First-principles data

formula, space group, functional, result
Zr3AlN (zirconium aluminum nitride), "Cmcm, No. 63", DFT-r2SCAN, root-mean-square displacement of nitrogen atoms along a at 298 K 0.064 Å; √⟨u_b²⟩ of N at 298 K 0.068 Å; rms vibrational amplitude of nitrogen in the c direction at 298 K 0.068 Å
Ba2MgP2 (barium magnesium phosphide), "Cmc21, No. 36", r2SCAN+rVV10, root-mean-square displacement of barium atoms along a at 298 K 0.101 Å; √⟨u_b²⟩ of Ba at 298 K 0.107 Å; rms vibrational amplitude of barium in the c direction at 298 K 0.105 Å; root-mean-square displacement of magnesium atoms along a at 298 K 0.095 Å; √⟨u_b²⟩ of Mg at 298 K 0.108 Å; rms vibrational amplitude of magnesium in the c direction at 298 K 0.115 Å
BaF2MnO4P, "P21/c, No. 14", r2SCAN+U, root-mean-square displacement of phosphorus atoms along a at 298 K 0.078 Å; √⟨u_b²⟩ of P at 298 K 0.085 Å; rms vibrational amplitude of phosphorus in the c direction at 298 K 0.075 Å; root-mean-square displacement of oxygen atoms along a at 298 K 0.105 Å; √⟨u_b²⟩ of O at 298 K 0.107 Å; rms vibrational amplitude of oxygen in the c direction at 298 K 0.101 Å
Mg2SnVO6, P1, r2SCAN+U, root-mean-square displacement of magnesium atoms along a at 298 K 0.068 Å; √⟨u_b²⟩ of Mg at 298 K 0.069 Å; rms vibrational amplitude of magnesium in the c direction at 298 K 0.073 Å; root-mean-square displacement of tin atoms along a at 298 K 0.054 Å; √⟨u_b²⟩ of Sn at 298 K 0.055 Å; rms vibrational amplitude of tin in the c direction at 298 K 0.057 Å
HfFe6Ge6 (hafnium iron germanide), "P6/mmm, No. 191", DFT-r2SCAN, rms vibrational amplitude of hafnium in the c direction at 298 K 0.070 Å; root-mean-square displacement of hafnium perpendicular to the c axis at 298 K 0.065 Å; rms vibrational amplitude of iron in the c direction at 298 K 0.063 Å; root-mean-square displacement of iron perpendicular to the c axis at 298 K 0.065 Å; rms vibrational amplitude of germanium in the c direction at 298 K 0.062 Å; root-mean-square displacement of germanium perpendicular to the c axis at 298 K 0.077 Å
B2CRh2Y, "I4/mmm, No. 139", DFT-r2SCAN, rms vibrational amplitude of yttrium in the c direction at 298 K 0.094 Å; root-mean-square displacement of yttrium perpendicular to the c axis at 298 K 0.085 Å; rms vibrational amplitude of rhodium in the c direction at 298 K 0.074 Å; root-mean-square displacement of rhodium perpendicular to the c axis at 298 K 0.061 Å; rms vibrational amplitude of boron in the c direction at 298 K 0.074 Å; root-mean-square displacement of boron perpendicular to the c axis at 298 K 0.082 Å
As2Ba2Mg2O, "P63/mmc, No. 194", r2SCAN+rVV10, rms vibrational amplitude of oxygen in the c direction at 298 K 0.081 Å; root-mean-square displacement of oxygen perpendicular to the c axis at 298 K 0.099 Å
GaAl2Te3 (gallium aluminum telluride), "C2/m, No. 12", r2SCAN+rVV10, root-mean-square displacement of gallium atoms along a at 298 K 0.125 Å; √⟨u_b²⟩ of Ga at 298 K 0.123 Å; rms vibrational amplitude of gallium in the c direction at 298 K 0.125 Å; root-mean-square displacement of aluminum atoms along a at 298 K 0.136 Å; √⟨u_b²⟩ of Al at 298 K 0.119 Å; rms vibrational amplitude of aluminum in the c direction at 298 K 0.130 Å
TaTe4, P4/ncc, r2SCAN+rVV10, rms vibrational amplitude of tantalum in the c direction at 298 K 0.086 Å; root-mean-square displacement of tantalum perpendicular to the c axis at 298 K 0.080 Å; rms vibrational amplitude of tellurium in the c direction at 298 K 0.098 Å; root-mean-square displacement of tellurium perpendicular to the c axis at 298 K 0.094 Å
Na3BeAlSi2O8, P21212, DFT-r2SCAN, root-mean-square displacement of sodium atoms along a at 298 K 0.113 Å; √⟨u_b²⟩ of Na at 298 K 0.112 Å; rms vibrational amplitude of sodium in the c direction at 298 K 0.110 Å; root-mean-square displacement of beryllium atoms along a at 298 K 0.082 Å; √⟨u_b²⟩ of Be at 298 K 0.079 Å; rms vibrational amplitude of beryllium in the c direction at 298 K 0.076 Å
La2ZnO4, Pnma, DFT-r2SCAN, root-mean-square displacement of oxygen atoms along a at 298 K 0.089 Å; √⟨u_b²⟩ of O at 298 K 0.095 Å; rms vibrational amplitude of oxygen in the c direction at 298 K 0.101 Å
AgCrSnSe4 (silver chromium tin selenide), "Imma, No. 74", DFT-r2SCAN, root-mean-square displacement of tin atoms along a at 298 K 0.113 Å; √⟨u_b²⟩ of Sn at 298 K 0.096 Å; rms vibrational amplitude of tin in the c direction at 298 K 0.098 Å; root-mean-square displacement of selenium atoms along a at 298 K 0.096 Å; √⟨u_b²⟩ of Se at 298 K 0.096 Å; rms vibrational amplitude of selenium in the c direction at 298 K 0.095 Å